Simulation summary

* Y2ZnSi2 [Immm]: vdW-DF3-opt1 unit cell volume (10 atoms) 197.6 Å³